Simulation summary

At the r2SCAN with HSE06 band edges level, interstitial H in AgSbF6 (Ia-3) shows a unpaired electrons (charge +1) of 0.00, a unpaired electrons (charge 0) of 1 and a unpaired electrons (charge -1) of 0.00. At the r2SCAN with HSE06 band edges level, a V(Na) center in orthorhombic Na2LuMoO4(PO4) (Ibca) shows a unpaired electrons (charge +2) of 1, a unpaired electrons (charge +1) of 0.00, a unpaired electrons (charge 0) of 1 and a unpaired electrons (charge -1) of 0.00. According to r2SCAN with HSE06 band edges, a Mo(Mg) center in double perovskite Sr2MgMoO6 (I4/m) (remark: further charges may be stable) has a unpaired electrons (charge +4) of 0.00, a unpaired electrons (charge +3) of 1 and a unpaired electrons (charge +1) of 3. At the r2SCAN+rVV10 with HSE06 band edges level, Sb on S's site in CdAlSbS (R3m) (remark: further charges may be stable) shows a unpaired electrons (charge 0) of 1 and a unpaired electrons (charge -1) of 0.00. At the r2SCAN+rVV10 with HSE06 band edges level, a V(Si) center in tetragonal AgCuZnSiTe4 (I-4) (remark: further charges may be stable) shows a unpaired electrons (charge -1) of 1. At the r2SCAN with HSE06 band edges level, a F(O) center in monoclinic LaNb7O12 (P21/c) (site 2a at 0 0 0) (remark: further charges may be stable) shows a unpaired electrons (charge +1) of 0.00 and a unpaired electrons (charge 0) of 1. According to r2SCAN with HSE06 band edges, Sr vacancy in SrY2O4 (Pnma) (remark: further charges may be stable) has a unpaired electrons (charge +2) of 0.00, a unpaired electrons (charge 0) of 0.00, a unpaired electrons (charge -1) of 1 and a unpaired electrons (charge -2) of 0.00. At the r2SCAN+rVV10 with HSE06 band edges level, a N(Te) center in orthorhombic Sr3TeS2 (Immm) shows a unpaired electrons (charge +1) of 2, a unpaired electrons (charge 0) of 1 and a unpaired electrons (charge -1) of 0.00. At the r2SCAN with HSE06 band edges level, a F(i) center in monoclinic Ag2PO3F (C2/c) (remark: further charges may be stable) shows a unpaired electrons (charge 0) of 1 and a unpaired electrons (charge -1) of 0.00. At the r2SCAN with HSE06 band edges level, a La(Ba) center in hexagonal Ba4Nb2O9 (P63/m) (site 2b at 0 0 0) shows a unpaired electrons (charge +1) of 0.00, a unpaired electrons (charge 0) of 1 and a unpaired electrons (charge -3) of 0.00. According to r2SCAN with HSE06 band edges, an O(i) center in triclinic SrGeO3 (P-1) has a unpaired electrons (charge +1) of 1, a unpaired electrons (charge 0) of 0.00 and a unpaired electrons (charge -2) of 0.00. At the r2SCAN+rVV10 with HSE06 band edges level, a V(C) center in triclinic C9H10N4S2 (P-1) (site 2i at 0.09 0.72 0.44) shows a unpaired electrons (charge 0) of 0.00 and a unpaired electrons (charge -1) of 1. According to r2SCAN with HSE06 band edges, a Li(Mg) center in triclinic MgGe2O5 (P-1) (remark: further charges may be stable) has a unpaired electrons (charge 0) of 1 and a unpaired electrons (charge -1) of 0.00. According to r2SCAN with HSE06 band edges, a P(Si) center in tetragonal Zn2SnSiAs4 (I-4) has a unpaired electrons (charge +1) of 0.00, a unpaired electrons (charge 0) of 1 and a unpaired electrons (charge -1) of 0.00. At the r2SCAN+rVV10 with HSE06 band edges level, a V(Hg) center in tetragonal Mg2HgCdSe4 (I-42m) shows a unpaired electrons (charge +2) of 0.00, a unpaired electrons (charge -1) of 1 and a unpaired electrons (charge -2) of 0.00. At the r2SCAN+rVV10 with HSE06 band edges level, a Li(Mg) center in monoclinic Mg(NH3)2Cl2 (C2/m) (remark: The perfect crystal gains by a distortion that a defect or a carrier set off in another calculation, so it is probably unstable at 0 K, and these numbers are for the undistorted form) shows a unpaired electrons (charge 0) of 1 and a unpaired electrons (charge -1) of 0.00. According to r2SCAN+rVV10 with HSE06 band edges, interstitial P in wurtzite InP (P63mc) (remark: further charges may be stable) has a unpaired electrons (charge +3) of 0.00, a unpaired electrons (charge +1) of 0.00, a unpaired electrons (charge 0) of 1 and a unpaired electrons (charge -1) of 0.00. At the r2SCAN+rVV10 with HSE06 band edges level, an O(i) center in tetragonal CdMoTeO6 (P-421m) shows a unpaired electrons (charge +2) of 0.00, a unpaired electrons (charge +1) of 1, a unpaired electrons (charge 0) of 0.00 and a unpaired electrons (charge -2) of 0.00. At the r2SCAN with HSE06 band edges level, an O(N) center in monoclinic Ca3Ga2N4 (C2/c) (site 8f at 0.16 0.08 0.57) shows a unpaired electrons (charge +1) of 0.00 and a unpaired electrons (charge 0) of 1. At the r2SCAN with HSE06 band edges level, F on S's site in Cu2ZnSnS4 (I-42m) shows a unpaired electrons (charge +1) of 0.00, a unpaired electrons (charge 0) of 1 and a unpaired electrons (charge -1) of 0.00. At the r2SCAN with HSE06 band edges level, a N(O) center in monoclinic CaAlTaO5 (C2/c) (site 4e at 0 0.07 0.25) (remark: further charges may be stable) shows a unpaired electrons (charge +3) of 0.00, a unpaired electrons (charge +2) of 1, a unpaired electrons (charge 0) of 1 and a unpaired electrons (charge -1) of 0.00. At the r2SCAN with HSE06 band edges level, a C(O) center in rutile GeO2 (P42/mnm) (remark: further charges may be stable) shows a unpaired electrons (charge 0) of 0.00 and a unpaired electrons (charge -1) of 1. At the r2SCAN with HSE06 band edges level, a C(O) center in triclinic Ag2W2O7 (P-1) (site 2i at 0.3 0.9 0.8) shows a unpaired electrons (charge +2) of 0.00, a unpaired electrons (charge +1) of 1, a unpaired electrons (charge 0) of 0.00 and a unpaired electrons (charge -2) of 0.00. At the r2SCAN with HSE06 band edges level, a V(O) center in monoclinic CsSm(CO3)2 (C2/c) (site 8f at 0.24 0.47 0.37) (remark: further charges may be stable) shows a unpaired electrons (charge +2) of 0.00, a unpaired electrons (charge 0) of 0.00 and a unpaired electrons (charge -1) of 1.